Crystal  Symmetry  Method  ΔE(VB1–VB2) [eV]
trigonal KCaScBr6  P-31c  r²SCAN+rVV10  0.00
orthorhombic SiH2S  Pmmn  r²SCAN+rVV10  0.20
TlCdF3  R3c  r²SCAN  0.00
rhombohedral calcium fluosilicate  R-3  r²SCAN  0.00